DFT results

r²SCAN run on BaLaCuTe₃ (130) surface (No. 63) finished: surface ionization potential (IP) = 4.28 eV
r²SCAN run on NaPuWO₄(SO₄) (No. 82) finished: conduction-band effective mass = 6.60 m_e
SevenNet-0 (machine-learned potential) run on Sc₂SbSe (No. 62) finished: V/N = 24.0 Å³/atom
PET-OMat-S (machine-learned potential) run on Zn₃CdSeS₂Te (No. 8) finished: VRH shear modulus G = 22.27 GPa, Young's modulus (Voigt–Reuss–Hill average) = 58.57 GPa, highest Gamma-point phonon wavenumber of the calculated cell = 279.3 cm⁻¹, Zn₄SeS₂Te–Cd₄SeS₂Te mixing energy (Cm endmembers as reference) = -14.06 meV per atom, Poisson's ratio from the Hill-averaged bulk and shear moduli = 0.315, polycrystalline longitudinal sound velocity = 4.123 km s⁻¹
r²SCAN run on Cu4Si (Imma) finished: worst-axis ρ0λ = 11.8 ×10⁻¹⁶ Ω m²
r²SCAN+rVV10 run on C12H14Cl2N4Pd2 (P21/c) finished: 4d orbital population per Pd atom (occupied states) = 8.8, VBM-referenced center of mass of the occupied Pd 4d partial DOS = -1.95 eV, 2p orbital population per C atom (occupied states) = 2.8, VBM-referenced center of mass of the occupied C 2p partial DOS = -4.77 eV, 2p orbital population per N atom (occupied states) = 3.7, VBM-referenced center of mass of the occupied N 2p partial DOS = -6.27 eV
r²SCAN run on In₄C₃PH₁₁F₁₂ (No. 8) finished: V/N = 11.5 Å³/atom
r²SCAN with HSE06 band edges run on interface between largely disordered Tl₃Cr and a-HfO₂, interfacial oxygen 2 nm⁻² (remark: a learned potential made the glass; doubtful) finished: p-type barrier height = 3.482 eV
r²SCAN+U run on MnZrO₄ (No. 13) finished: AFM ordering temperature (TN) = 62 K, magnetic ordering temperature in the mean-field approximation = 104 K, Curie–Weiss θ = -91 K, energy span of the magnon dispersion = 19 meV, spin-wave velocity vsw (maximum) = 6.5 km s⁻¹, magnon velocity (minimum) = 4.0 km s⁻¹
r²SCAN run on K₂Cr₂TiS₆ (No. 12) finished: VBM-referenced center of mass of the occupied S 3p partial DOS = -2.63 eV
r²SCAN run on Sr3Ni4Ga4 (I-43m) finished: shear modulus G = 39.6 GPa, elastic modulus = 101 GPa, Poisson ratio = 0.28, mass density = 6.05 g/cm³, bulk modulus = 75.3 GPa, universal anisotropy factor AU = 0.01
r²SCAN run on FeCo₂Al₃ (No. 123) finished: Fe-site Vzz = -4.04 ×10²¹ V/m², EFG asymmetry parameter η at the Fe site = 0.00, Co-site Vzz = 2.21 ×10²¹ V/m², EFG asymmetry parameter η at the Co site = 0.00, size of the Co NMR quadrupolar coupling CQ = 22.4 MHz, highest nuclear quadrupole resonance frequency of cobalt = 4.80 MHz